melt-quenched amorphous MgO-ZrO₂ (molar ratio 50:50); r²SCAN+rVV10 (remark: a learned potential made the glass); Cahill-Pohl minimum thermal conductivity at 300 K 1.2 W/(m K); Cahill-Pohl minimum thermal conductivity at high temperature 1.4 W/(m K); longitudinal speed of sound 6.44 km/s; transverse speed of sound 3.43 km/s
amorphous Si45As25Se30; r²SCAN+rVV10 (remark: a learned potential made the glass; its conductivities tend to be high); Cahill-Pohl minimum thermal conductivity at 300 K 0.49 W/(m K); Cahill-Pohl minimum thermal conductivity at high temperature 0.51 W/(m K); longitudinal speed of sound 3.68 km/s; transverse speed of sound 2.13 km/s
amorphous Ti55Hf27Al18 oxide; r²SCAN+rVV10 (remark: a learned potential made the glass); Cahill-Pohl minimum thermal conductivity at 300 K 1.1 W/(m K); Cahill-Pohl minimum thermal conductivity at high temperature 1.3 W/(m K); longitudinal speed of sound 5.74 km/s; transverse speed of sound 3.09 km/s
melt-quenched amorphous Ge₃₈Se₃₃As₂₉; r²SCAN+rVV10 (remark: a learned potential made the glass; its conductivities tend to be high); Cahill-Pohl minimum thermal conductivity at 300 K 0.39 W/(m K); Cahill-Pohl minimum thermal conductivity at high temperature 0.40 W/(m K); longitudinal speed of sound 2.99 km/s; transverse speed of sound 1.67 km/s
amorphous Zr77Ge5Te18 oxide; r²SCAN+rVV10 (remark: a learned potential made the glass); Cahill-Pohl minimum thermal conductivity at 300 K 0.93 W/(m K); Cahill-Pohl minimum thermal conductivity at high temperature 1.0 W/(m K); longitudinal speed of sound 5.04 km/s; transverse speed of sound 2.71 km/s
melt-quenched amorphous Al₀.₅₃Y₀.₄₇O₀.₇₇N₀.₄₉; r²SCAN+rVV10 (remark: a learned potential made the glass); Cahill-Pohl minimum thermal conductivity at 300 K 1.1 W/(m K); Cahill-Pohl minimum thermal conductivity at high temperature 1.4 W/(m K); longitudinal speed of sound 6.50 km/s; transverse speed of sound 3.52 km/s
melt-quenched amorphous Hf₀.₇₆La₀.₁₆Si₀.₀₈O₀.₈₈N₀.₆₉; r²SCAN+rVV10 (remark: a learned potential made the glass); Cahill-Pohl minimum thermal conductivity at 300 K 0.85 W/(m K); Cahill-Pohl minimum thermal conductivity at high temperature 0.93 W/(m K); longitudinal speed of sound 4.68 km/s; transverse speed of sound 2.44 km/s
melt-quenched amorphous Se₄₉Ge₂₈S₂₃; r²SCAN+rVV10 (remark: a learned potential made the glass; its conductivities tend to be high); Cahill-Pohl minimum thermal conductivity at 300 K 0.26 W/(m K); Cahill-Pohl minimum thermal conductivity at high temperature 0.26 W/(m K); longitudinal speed of sound 2.20 km/s; transverse speed of sound 1.21 km/s